DFT (PBEsol) run on Ba2 F12 Hf1 Zr1 [#21] finished: unit cell volume = 473.1 Å³, number of formula units Z = 2
PET-OMat-S (machine-learned potential) run on Cu2NiPbO4 [P2/m] (remark: not the ground state) finished: unit cell volume (8 atoms) = 108.7 Å³
PET-MAD-S 1.6 (machine-learned potential) run on AgIn [P-6m2] finished: unit cell volume = 41.30 Å³, number of formula units Z = 1, volume per atom = 20.65 Å³
DFT-LDA run on Ge2 Sc2 Te5 [#164] finished: unit cell volume = 239.1 Å³, number of atoms in the cell = 9, volume per atom = 26.57 Å³
DFT-LDA run on Mg1 Mn1 Se2 [#115] finished: unit cell volume = 99.35 Å³, number of formula units Z = 1, volume per atom = 24.84 Å³
DFT (PBEsol) run on CdCu2O3 [Cmmm] finished: unit cell volume (Z = 2) = 138.8 Å³
DFT (PBEsol) run on Al1 Ga6 In5 Zn4 [#12] finished: unit cell volume = 614.7 Å³, number of formula units Z = 2
r2SCAN+D3(BJ) run on La1 N2 O1 Ta1 [#26] finished: unit cell volume = 132.0 Å³, number of atoms in the cell = 10
MS0 run on Hf1 Li1 Zn1 [#187] finished: unit cell volume = 48.90 Å³, number of atoms in the cell = 3
r2SCAN meta-GGA run on Tc3C2 [P63/mmc] finished: unit cell volume = 106.7 Å³, number of atoms in the cell = 10
PBE+U run on Bi1 O8 V1 Zn4 [#12] finished: unit cell volume = 342.4 Å³, number of formula units Z = 2
PET-OMAD-S (machine-learned potential) run on Al4 As3 Sb1 [#25] finished: unit cell volume = 194.6 Å³, number of formula units Z = 1
r2SCAN meta-GGA run on Al2 Ga4 P1 Sb5 [#146] finished: unit cell volume (hexagonal axes) = 989.1 Å³, number of formula units Z = 3
MACE-MPA-0 (machine-learned potential) run on La1 Pd4 Sn2 [#136] finished: unit cell volume = 286.6 Å³, number of formula units Z = 2
MACE-MPA-0+D3(BJ) (machine-learned potential) run on In4S3Te3 [Cm] finished: unit cell volume (20 atoms) = 528.8 Å³
PET-MAD-S 1.6 (machine-learned potential) run on Al2 As3 Ga2 Sb1 [#8] finished: unit cell volume = 391.2 Å³, number of formula units Z = 2
r2SCAN meta-GGA run on As1 Pd1 Rh1 [#216] finished: unit cell volume = 192.3 Å³, number of formula units Z = 4
r2SCAN meta-GGA run on Hf1 N4 Zr3 [#123] finished: unit cell volume = 95.53 Å³, number of formula units Z = 1
DFT (PBEsol) run on Bi1 Ca4 I1 Te2 [#139] finished: unit cell volume (Z = 2) = 514.0 Å³
r2SCAN meta-GGA run on Al3 Mn2 Si1 [#227] finished: unit cell volume (96 atoms) = 1325 Å³, volume per atom = 13.80 Å³
r2SCANh run on chromium dioxide [#62] finished: unit cell volume = 124.1 Å³, number of formula units Z = 4, volume per atom = 10.34 Å³
r2SCAN meta-GGA run on LiMg4V3O12 [I-42d] finished: unit cell volume = 886.4 Å³, number of atoms in the cell = 80, volume per atom = 11.08 Å³
DFT-LDA run on H1 I1 Na2 [#123] finished: unit cell volume = 102.3 Å³, number of atoms in the cell = 4
r2SCAN+rVV10 run on Al1 As1 Ge2 O16 Ti4 [#51] finished: unit cell volume (Z = 2) = 467.0 Å³, volume per atom = 9.730 Å³
DFT (PBEsol) run on Cd1 Cu1 Lu1 [#194] finished: unit cell volume = 114.5 Å³, number of formula units Z = 2, volume per atom = 19.08 Å³
r2SCAN meta-GGA run on Li2 Mg2 Si2 Sr1 [#166] finished: unit cell volume (hexagonal axes) = 443.5 Å³, number of formula units Z = 3
r2SCAN+U run on F5 Mn1 Mo1 [#15] finished: unit cell volume (Z = 4) = 506.5 Å³
PET-MAD-S 1.6 (machine-learned potential) run on thallium bismuth selenide [#166] finished: unit cell volume (hexagonal axes) = 361.7 Å³, number of atoms in the cell = 12
MACE-MPA-0 (machine-learned potential) run on La5LuO9 [R3] finished: unit cell volume (hexagonal axes) = 717.6 Å³, number of atoms in the cell = 45
r2SCAN meta-GGA run on neodymium dititanate [#122] finished: unit cell volume = 551.8 Å³, number of atoms in the cell = 44, volume per atom = 12.54 Å³
r2SCAN meta-GGA run on Ba1 Ga2 S1 Se3 [#40] finished: unit cell volume = 799.4 Å³, number of formula units Z = 4
HSE06 hybrid DFT run on Cu1 Ga1 Ni1 Rh1 [#216] finished: unit cell volume (Z = 4) = 197.4 Å³, volume per atom = 12.34 Å³